crystal; functional; remark; result
R-3m Y2C(0001) on P213 PdGa(111); r²SCAN+rVV10; -; "work of separation 3.31 J/m2; shortest nearest-neighbour distance across the interface 2.89 Å; Φ(Y2C) − Φ(PdGa) -0.346 eV"
NaCl(100)/AlInP2(100) [zincblende (110)] interface, coincidence cell 2; r²SCAN+rVV10; -; "work of separation 0.407 J/m2; shortest nearest-neighbour distance across the interface 2.38 Å; interfacial dipole -1.73 eV"
Rh(100)/BaMoO3(100) interface; r²SCAN+rVV10; -; "work of separation 2.76 J/m2; shortest nearest-neighbour distance across the interface 2.11 Å; Φ(Rh) − Φ(BaMoO3) 1.93 eV"
PdGe(111)/PtTe2(0001) interface; r²SCAN+rVV10; -; "work of separation 1.08 J/m2; shortest nearest-neighbour distance across the interface 2.60 Å; Φ(PdGe) − Φ(PtTe2) 0.173 eV"
Li(110) on a TaN-terminated ε-Fe2N-structured Ta2N(−12−11) substrate; r²SCAN+rVV10; -; "work of separation 2.23 J/m2; W_ad (capped at 2γ_metal) 1.10 J/m2; wetting angle 0 deg; interfacial distance 2.13 Å"
CuGaSe2(110)/SiC2N4(110) interface; r²SCAN+rVV10; -; "work of separation 0.406 J/m2; shortest nearest-neighbour distance across the interface 1.92 Å; interfacial dipole -0.394 eV"
Ni2Si(100)/BaSi2O5(100) interface; r²SCAN+rVV10; this method failed a lab check: work of separation; work of separation 0.741 J/m2
TaTe2(20-1)/BP(111)B interface; r²SCAN+rVV10; this method failed a lab check: work of separation; work of separation 0.56 J/m2
hexagonal NbN(10-10)/InSe(0001) (P-6m2) interface; r²SCAN+rVV10; this method failed a lab check: work of separation; work of separation 0.31 J/m2
P4132 Ta3Al2C(110) on Fm-3m Au(110); r²SCAN+rVV10; -; "work of separation 3.94 J/m2; shortest nearest-neighbour distance across the interface 2.47 Å; Φ(Ta3Al2C) − Φ(Au) -0.92 eV"
ScGe(010)/cubic SrZrO3(110) interface; r²SCAN+rVV10; this method failed a lab check: work of separation; work of separation 1.48 J/m2
MoGe2(001)/cubic HfO2(111) interface; r²SCAN+rVV10; this method failed a lab check: work of separation; work of separation 1.59 J/m2